DFT results

EuGdCuO4 (space group I4mm, no. 107) by r²SCAN => unit-cell volume 179.5 Å³, number of formula units Z 2, volume per atom 12.82 Å³
WRh2Al3 (space group P4/mmm, no. 123) by PET-MAD-S 1.6 (machine-learned potential) => unit-cell volume (Z = 1) 83.20 Å³
BaScMg (space group Imma, no. 74) by r²SCAN => unit-cell volume (12 atoms) 421.9 Å³, volume per atom 35.16 Å³
TaZnRhAl (space group F-43m, no. 216) by HSE => unit-cell volume (Z = 4) 239.9 Å³
P4SO7 (space group P-1, no. 2) by r²SCAN+D3(BJ) => unit-cell volume 356.1 Å³, number of formula units Z 2
ScCoIr (space group Imma, no. 74) by r²SCAN => unit-cell volume 182.6 Å³, number of atoms in the cell 12
MnWN2 (space group P63/mmc, no. 194) by DFT-LDA => unit-cell volume 71.45 Å³, number of atoms in the cell 8
Sr2YMnO5 (space group P21/m, no. 11) by r²SCAN+U => unit-cell volume (Z = 8) 1027 Å³
Nb5Mo (space group Cmmm, no. 65) by GGA-PBEsol => unit-cell volume 204.5 Å³, number of formula units Z 2, volume per atom 17.05 Å³
LuScAu (space group Pnma, no. 62) by r²SCAN => unit-cell volume 272.0 Å³, number of formula units Z 4
ordered CuAl0.5Ga0.5O2 (space group Imm2, no. 44) by GGA-PBEsol => unit-cell volume 333.3 Å³, number of atoms in the cell 32
ScAl4Sb5 (space group I-4, no. 82) by PET-OMat-S (machine-learned potential) => unit-cell volume (20 atoms) 630.2 Å³, volume per atom 31.51 Å³
Be2BN (space group P-3m1, no. 164) by r²SCAN => unit-cell volume (Z = 2) 54.40 Å³
Pt3Zn (space group P-6m2, no. 187) by PET-OMat-S (machine-learned potential) => unit-cell volume 60.77 Å³, number of formula units Z 1
Sn2CuO3 (space group P4/nmm, no. 129) by rev-vdW-DF2 => unit-cell volume (12 atoms) 201.9 Å³
defect chalcopyrite CdAl2Se4 (space group I-4) by r²SCAN+rVV10 => unit-cell volume (Z = 2) 357.4 Å³
Sc2InAlGaN5 (space group Cm, no. 8) by GGA-PBEsol => unit-cell volume 211.5 Å³, number of formula units Z 2
VB2 (space group R-3m, no. 166) by r²SCAN => unit-cell volume (hexagonal axes) 149.0 Å³, number of formula units Z 6
MgO (space group Fm-3m) by MS2 => unit-cell volume (8 atoms) 73.92 Å³
In (space group Im-3m, no. 229) by GGA-PBE => unit-cell volume (2 atoms) 54.62 Å³
Zr4AgIn3 (space group I4/mmm, no. 139) by r²SCAN => unit-cell volume (16 atoms) 342.1 Å³, volume per atom 21.38 Å³
SrAg2Se2 (space group I4/mmm, no. 139) by GGA-PBEsol => unit-cell volume (Z = 2) 225.5 Å³
Ta5Ru (space group Cmmm, no. 65) by PET-MAD-S 1.6 (machine-learned potential) => unit-cell volume 205.8 Å³, number of atoms in the cell 12
Zn2InPN4 (space group I-4, no. 82) by r²SCAN => unit-cell volume (16 atoms) 184.8 Å³, volume per atom 11.55 Å³